DFT results

Crystal	Space group	Method	Remark	Result
Ni7Co2	No. 162	r²SCAN	-	unit-cell volume 94.86 Å³; number of atoms in the cell 9
Al2VHfSb2	No. 22	GGA-PBE	-	unit-cell volume 457.5 Å³; number of atoms in the cell 24
InGaN2	P3m1	PET-MAD-S 1.6+D3(BJ) (machine-learned potential)	-	unit-cell volume 53.28 Å³; number of formula units Z 1
ErEuCe3N5	No. 164	r²SCAN	-	unit-cell volume 951.6 Å³; number of formula units Z 6
Mn3TiSe6	R3	r²SCAN	-	unit-cell volume (hexagonal axes, 30 atoms) 640.8 Å³; volume per atom 21.36 Å³
YRh2B2C	Fmmm	HSE06	-	unit-cell volume (Z = 4) 290.3 Å³
VLa2BaN4	No. 63	r²SCAN	-	unit-cell volume (Z = 4) 569.3 Å³
As2O3	No. 160	r2SCAN+D4	-	unit-cell volume (hexagonal axes, 15 atoms) 270.2 Å³; volume per atom 18.01 Å³
CuTa2Hf	No. 129	r²SCAN	-	unit-cell volume (8 atoms) 139.0 Å³
PtNbHfS6	No. 156	LDA	-	unit-cell volume 169.6 Å³; number of atoms in the cell 9
K3LiSi4	P213	HSE06	-	unit-cell volume 1894 Å³; number of atoms in the cell 64
WNbO4	P-421m	PET-OMat-S (machine-learned potential)	doubtful: it relaxed to a cell whose proportions differ from the given one's by over 8%	unit-cell volume (12 atoms) 151.8 Å³; volume per atom 12.65 Å³
SrHg2Sn2	I4/mmm	r²SCAN	-	unit-cell volume 285.0 Å³; number of atoms in the cell 10
PdNb2S4Se2	C2/m	r2SCAN+D3(BJ)	-	unit-cell volume 362.2 Å³; number of atoms in the cell 18
Cu3PtNi	No. 44	EAM (force field)	-	unit-cell volume (10 atoms) 117.6 Å³
Zn3Mg2S4Se	No. 160	PET-OMAD-S (machine-learned potential)	-	unit-cell volume (hexagonal axes) 635.1 Å³; number of formula units Z 3
Ni2B	No. 140	GGA-PBE	-	unit-cell volume 105.5 Å³; number of atoms in the cell 12; volume per atom 8.790 Å³
PbTl2Cl4	No. 12	GGA-PBEsol	-	unit-cell volume (14 atoms) 471.7 Å³; volume per atom 33.69 Å³
Pt8TaHf3	No. 71	GGA-PBEsol	-	unit-cell volume (Z = 2) 398.8 Å³
ThSrLi2F8	No. 82	r²SCAN	-	unit-cell volume (Z = 2) 324.5 Å³; volume per atom 13.52 Å³
Mg5Ru4In	P4/mmm	GGA-PBEsol	-	unit-cell volume 161.5 Å³; number of atoms in the cell 10; volume per atom 16.15 Å³
Ti2AuYO6	No. 31	PW91	-	unit-cell volume (Z = 2) 244.1 Å³; volume per atom 12.20 Å³
Cu4Ni	No. 87	r2SCAN+rVV10	-	unit-cell volume (Z = 2) 110.5 Å³
Ni2C	No. 58	GGA-PBEsol	-	unit-cell volume 55.32 Å³; number of formula units Z 2; volume per atom 9.221 Å³